We ran DFT-r2SCAN on Al2Cu2Ni2TiHf in #115 and found that its maximum ρλ over the transport axes is 16.5 ×10⁻¹⁶ Ω m².
We ran r²SCAN+rVV10 with HSE06 band edges on monoclinic Te2O5(001) covered by α-Al(111) (remark: this method failed a lab check: a barrier's change between two metals on one substrate) and found that its Ec − EF at the interface is 1.06 eV and its EF − Ev at the interface is 2.28 eV.